Computed values

[r²SCAN+U] monoclinic TiNaP2O7 (No. 14): enthalpy of formation = -2.73 eV per atom
[r²SCAN with HSE06 band edges] SiC (P63mc), As on Si's site, site 2b at 1/3 2/3 0.31, in the growth that favours it most (remark: further charges may be stable): formation energy for EF in the middle of the band gap = 1.55 eV